Calculations on Sc2SnSb [Cmcm] with HSE06 with spin-orbit coupling yield a SOC-induced band gap narrowing (HSE06) of 0.00 eV and an energy gap Eg from HSE06 neglecting spin-orbit interaction of 0.00 eV.